formula & space group & theory & result \\
\hline
orthorhombic TaHfMo$_{2}$P$_{4}$ & Pmm2 & DFT-PBEsol & bulk resistivity at room temperature 33.4 μΩ-cm \\
tetragonal MgPt$_{2}$Au & P4/mmm & DFT-r2SCAN & average interband ε₂ between 800 and 2500 nm 31 \\